compound & symmetry & method & remark & result \\
\hline
tetragonal Mn3Co4Ge & I4/mmm, #139 & DFT (r2SCAN) & the magnetic order is undecided & total magnetic moment 8.25 μB per formula unit \\
Dy2V2O7 & Fd-3m & DFT (r2SCAN) & 4f moments left out & total spin moment per formula unit 2.00 μB \\
Ca2AsI & R-3m & hybrid DFT (HSE06) & - & magnetic moment 0.00 μB/formula unit \\
cubic Ra2MgMoO6 & Fm-3m, #225 & DFT (r2SCAN) & - & magnetic moment 0.00 μB per formula unit \\